{"formula": "MgMnGaO₄", "sg": "P4₁22", "xc": "r2SCAN+U", "distance to the next valence band of its spin [eV]": 0.00}
{"formula": "AcFe₃(BO₃)₄", "sg": "R32", "xc": "r2SCAN+U", "distance to the next valence band of its spin [eV]": 0.28}
{"formula": "Sr₃GdSb₃", "sg": "Cc", "xc": "r2SCAN+rVV10", "distance to the next valence band of its spin [eV]": 0.01}
{"formula": "PbCo₂V₂O₈", "sg": "I4₁cd", "xc": "r2SCAN+U", "distance to the next valence band of its spin [eV]": 0.00}